Simulation summary

DFT (r2SCAN) run on Re₂GaC [P6₃/mmc, #194] finished: unit cell volume (8 atoms) = 99.78 Å³
hybrid DFT (HSE06) run on Li2CdSiSe4 [I-42m] finished: unit cell volume (Z = 2) = 382.7 Å³, volume per atom = 23.92 Å³
DFT (PBEsol) run on AuCuSn₂ [P3̄m1, #164] finished: unit cell volume = 81.15 Å³, number of formula units Z = 1, volume per atom = 20.29 Å³
MACE-MPA-0 (machine-learned potential) run on Sr₂CaSn₃O₉ [Pm, #6] finished: unit cell volume = 805.8 Å³, number of atoms in the cell = 60, volume per atom = 13.43 Å³
DFT (LDA) run on Ga₂AlSbAs₂ [P3m1, #156] finished: unit cell volume = 144.8 Å³, number of formula units Z = 1, volume per atom = 24.13 Å³
DFT (LDA) run on Sc₄FeCoSi₂Ge₂ [Cm, #8] finished: unit cell volume (20 atoms) = 311.8 Å³, volume per atom = 15.59 Å³
r²SCAN+rVV10 run on Ca₅BC₄Cl₃ [Cmcm, #63] finished: unit cell volume (52 atoms) = 985.9 Å³
DFT (PBE) run on Ho₅Tl₃ [I4/mcm, #140] finished: unit cell volume (Z = 4) = 901.8 Å³